First-principles data

We ran DFT (PBEsol) on monoclinic Zn2Co2Ce3 in C2/m and found that its volume of the unit cell is 271.1 Å³ and its number of atoms in the cell is 14.

We ran r²SCAN+rVV10 on monoclinic Al3GaN4 in Pm and found that its volume of the unit cell is 84.88 Å³ and its number of formula units Z is 1.

When orthorhombic HfSi3CGe3 in Pmm2 is calculated with PET-OMAD-S (machine-learned potential), the volume of the unit cell (8 atoms) is 154.8 Å³.

When rhombohedral AlCu2Ca in R-3m is calculated with DFT (PBEsol), the volume of the unit cell (hexagonal axes, 12 atoms) is 225.9 Å³.